formula, space group, system, theory, remark, result, experimental value
ordered CuGaSe1.5S0.5, C2, -, r2SCAN, without LO-TO splitting, highest-frequency Γ mode without LO–TO splitting 328 cm⁻¹, -
RbS3SiTl, C2/m, -, r2SCAN+rVV10, -, elastic constant C11 33.8 GPa; elastic constant C12 6.8 GPa; elastic constant C13 14.6 GPa; elastic constant C22 49.1 GPa; elastic constant C23 8.0 GPa; elastic constant C33 52.0 GPa, -
Cu4Ta3, I4/mmm, -, r2SCAN, -, mean atomic volume 14 Å3/atom, -
lithium calcium germanate, I-42m, point defect Li_Ca, r2SCAN with HSE06 band edges, further charges may be stable, unpaired electron count at charge 0 1; unpaired electron count at charge -1 0.00, -
Co7Al, Fm-3m, "+2.25% biaxial strain in the (001) plane, other dimensions held", PBEsol, -, E(ε) − E(0) 13.75 meV atom⁻¹; direction-averaged in-plane stress σ_ip (positive for tension) 8.907 GPa, -
Pd(111) on top of olivine-type Mg2SiO4(100), -, -, r2SCAN+rVV10, -, interfacial distance 2.11 angstrom, -
BiPdRh, P4/nmm, -, HSE06, -, calculated fundamental gap including spin–orbit effects 0.00 eV, -
AlB2-type magnesium diboride, P6/mmm, -, r2SCAN, -, a 3.071 angstrom; lattice parameter c 3.516 angstrom, "a = 3.086, c = 3.524 Å (hexagonal)"